Computed values

| Crystal | Space group | System | Functional | Result |
|---|---|---|---|---|
| Al<sub>4</sub>As<sub>3</sub>CdSbSe | Pm | (100) biaxial strain, ε<sub>∥</sub> = +2.25%, ε<sub>⊥</sub> = 0 | PET-OMat-S (machine-learned potential) | energy relative to the unstrained cell 11.03 meV/atom; mean in-plane stress, positive in tension 2.896 GPa |
| cubic cadmium selenide | F-43m | -3% equibiaxial strain in (110) | bond-order (force field) | energy relative to the unstrained cell 14.27 meV/atom; mean in-plane stress, positive in tension -2.812 GPa |
| Bi<sub>3</sub>Br<sub>4</sub>S<sub>4</sub>Sb | P1 | +1.2% equibiaxial strain in (100) | LDA | energy relative to the unstrained cell 1.388 meV/atom; mean in-plane stress, positive in tension 0.699 GPa |
| AuAgCl6 | P312 | +3.38% shear strain between [0001] and [1-100] | PBEsol | energy relative to the unstrained cell 0.781 meV/atom; shear stress 0.319 GPa |